Calculated properties

Within r2SCAN+rVV10, rhombohedral disodium tin hexahydroxide (Na2Sn(OH)6) in R-3 is found to have a step in the vacuum level across a free layer of 0.00 eV.